{"compound": "GaCuRhCa2", "space_group": "No. 44", "method": "PET-OMat-S (machine-learned potential)", "bulk modulus B [GPa]": 60}
{"compound": "TbBi2O4Cl", "space_group": "P4/mmm", "method": "r²SCAN", "bulk modulus B [GPa]": 78}